{"formula": "intermetallic Co6LiZnGa4", "sg": "I4/mmm", "xc": "HISS", "volume of the conventional unit cell (Z = 2) [Å³]": 267.0, "volume per atom [Å³]": 11.12}
{"formula": "CsCNSe", "sg": "Pnma", "xc": "GGA-PBEsol", "cell volume V (Z = 4) [Å³]": 433.6}
{"formula": "intermetallic Zr2Ti2Hg", "sg": "Cmmm", "xc": "GGA-PBEsol", "cell volume V [Å³]": 388.8, "number of atoms in the cell": 20}
{"formula": "MgP4 (magnesium tetraphosphide)", "sg": "P21/c", "xc": "AM05", "unit cell volume (10 atoms) [Å³]": 194.1}